Calculated properties

Compound, Symmetry, Case, Method, Result
P63mc CdSe(11-20) on P42/nmc ZrO2(001), -, -, r2SCAN+rVV10 with HSE06 band edges, valence band lineup (CdSe measured from ZrO₂) 2.39 eV; conduction band lineup (CdSe measured from ZrO₂) -1.84 eV
VAl₂, No. 141, -, r²SCAN, DOS(EF) 0.45 per eV per atom
1L-MoSi₂N₄/1L-HgI₂, -, -, r2SCAN+rVV10, interlayer binding energy 12.2 meV/Å²; interlayer distance 3.50 Å; potential step due to the interface dipole -0.0659 eV
MgZr2Ge2, P4/mbm, -, r²SCAN, reflectance trough wavelength 410 nm; R_min at the reflectivity dip 45 %
ZrMo3S6Te2, P3m1, -, rVV10, wavenumber of the lowest-lying optical phonon at the Brillouin zone centre (negative if imaginary) 13.44 cm^-1
P63/mmc RhTe(10-10) on F-43m SiGe(110), -, -, r2SCAN+rVV10, shortest interfacial contact distance 2.33 Å; interface dipole potential step ΔV -0.197 eV
Ca₃MgBr₆Cl₂, No. 12, -, r2SCAN+rVV10 shifted to the HSE06 gap, photon energy at which the direct absorption coefficient reaches 1 μm⁻¹ 5.74 eV; calculated blueshift of the absorption onset from the bandgap 0.33 eV; photon energy at which the direct absorption coefficient reaches 10 μm⁻¹ 6.46 eV; coefficient of direct absorption for 589 nm light 0.00 per μm; ideal solar cell efficiency for a 0.5 μm thick absorber with direct absorption only 0.0 %
CsAuO, I4/mmm, -, r2SCAN+rVV10, EFG tensor eigenvalue Vzz for Cs 11.0 ×10²¹ V/m²; cesium electric field gradient (EFG) asymmetry parameter 0.81; absolute value of the nuclear quadrupole coupling constant of cesium 0.913 MHz; frequency of the uppermost Cs NQR line 0.182 MHz; EFG tensor eigenvalue Vzz for O -12.0 ×10²¹ V/m²; oxygen electric field gradient (EFG) asymmetry parameter 0.24
ZrMnAs₂, No. 129, -, r²SCAN, reflectivity for light of wavelength 450 nm 48 %; reflectivity for light of wavelength 550 nm 50 %; reflectivity for light of wavelength 633 nm 57 %; reflectivity for light of wavelength 650 nm 57 %
Ag₄Au₂Ga, No. 2, -, r²SCAN, DOS(EF) 0.29 per eV per atom
ThRh₂Cd, No. 123, -, r²SCAN, C_abs/V of a small sphere in water (400–700 nm) 11 μm²/μm³; C_abs/V of a small sphere in water (700–1350 nm) 3.1 μm²/μm³
LiNi₃AlO₅, No. 12, (151) slab, r2SCAN+U, surface ionization potential 5.21 eV